formula & symmetry & method & total magnetic moment [μB per formula unit] \\
\hline
hexagonal intermetallic Ni$_3$In$_2$Sn & P$\bar{6}$m2 & r2SCAN & 0.00 \\